- RbNaNiAs2 (space group Cmcm): DFT-r2SCAN electron mass (along a) 0.14 m_e, electron mass (along c) 0.80 m_e, electron mass (along b) 15 m_e
- CoAs2 (space group Pbca): DFT-r2SCAN hole mass (along c) 0.60 m_e, hole mass (along a) 0.86 m_e, hole mass (along b) 1.4 m_e